First-principles data

Pt₂TaW₅ (space group P4̄m2) by EAM (force field) → unit cell volume (8 atoms) 134.1 Å³
Nb₃Sn₂Ta₃ (space group R32) by PBE → unit cell volume (hexagonal axes, 24 atoms) 454.7 Å³
CdMgTe₂ (space group Pmc2₁) by r²SCAN+rVV10 → unit cell volume 272.1 Å³, number of formula units Z 2
beta-GaO(OH) (space group Pmn21) by r2SCAN → unit cell volume 63.04 Å³, number of atoms in the cell 8
HfSnSi4O12 (space group C2/c) by r2SCAN → unit cell volume 925.9 Å³, number of formula units Z 4, volume per atom 12.86 Å³
Zr2PtSi2 (space group Immm) by PBEsol → unit cell volume 166.3 Å³, number of formula units Z 2, volume per atom 16.63 Å³
CmBO₃ (space group R3̄c) by r2SCAN → unit cell volume (hexagonal axes, 30 atoms) 391.8 Å³
OsReRu (space group P2₁/m) by r2SCAN → unit cell volume 168.4 Å³, number of atoms in the cell 12
Hg₂Se₂Te₃Zn₃ (space group Cm) by HSE06 → unit cell volume 580.2 Å³, number of atoms in the cell 20
FeCoMn2 (space group F-43m) by PET-OMat-S (machine-learned potential) → unit cell volume (16 atoms) 180.6 Å³
MoTi₄ (space group R3̄m) by r2SCAN → unit cell volume (hexagonal axes) 250.0 Å³, number of formula units Z 3
dimorphite (tetraarsenic trisulfide) by r²SCAN+rVV10 → unit cell volume (28 atoms) 741.4 Å³, volume per atom 26.48 Å³
OPb₂Te (space group P4̄m2) by rev-vdW-DF2 → unit cell volume (4 atoms) 105.3 Å³
O₁₂Re₂Y₅ (space group C2/m) by r2SCAN → unit cell volume (Z = 2) 497.0 Å³
S₃Se₃SiSn₂ (space group P3m1) by HSE06+D3(BJ) → unit cell volume 194.7 Å³, number of atoms in the cell 9, volume per atom 21.63 Å³
cubic perovskite strontium manganite by r2SCAN → unit cell volume 54.95 Å³, number of formula units Z 1, volume per atom 10.99 Å³